First-principles data

Mg4Nb2O9 (P-3c1)
functional: r²SCAN
remark: without LO-TO splitting
maximum zone-center phonon frequency (no LO-TO splitting): 807 1/cm

FeCo2Ni (P3m1)
functional: SevenNet-0 (machine-learned potential)
shear modulus (VRH average): 85.02 GPa
Young's modulus (Voigt–Reuss–Hill average): 221.8 GPa
second-order elastic constant C11: 277.5 GPa
second-order elastic constant C12: 141.4 GPa
second-order elastic constant C13: 100.8 GPa
second-order elastic constant C33: 485.5 GPa

triclinic TaNbMo2As4 (P-1), 2 + 2 superlattice
functional: PBE
heat of formation: -0.38 eV/atom

orthorhombic BaSbF5 (Pbcm)
functional: r²SCAN
net spin moment: 0.00 μB/atom

trigonal Mg5Hf2Ta2N8 (P-3m1)
functional: a learned potential, on a structure that the potential relaxed and DFT didn't
volume of the MLFF-optimized structure without DFT optimization: 11.37 Å³ per atom
MLIP formation energy (MLIP-relaxed structure, no DFT relaxation): -1.277 eV/atom
ML-potential decomposition energy (negative if stable, structure relaxed by the potential and not by DFT): 92 meV atom⁻¹

trigonal K2Zr(PO4)2 (P-3)
functional: r²SCAN
average volume per atom: 16.1 Å³ per atom

trigonal PtW2Mo6Se16 (P3m1)
functional: r2SCAN+rVV10
heat of formation: -0.62 eV/atom

defect chalcopyrite CdGa2S4 (I-4)
functional: PBEsol
remark: doubtful
c: 10.18 angstrom
Ga–neighbour distance averaged over the 4 closest atoms: 2.285 angstrom
experiment: a = 5.577, c = 10.08 Å (defect chalcopyrite, 298 K)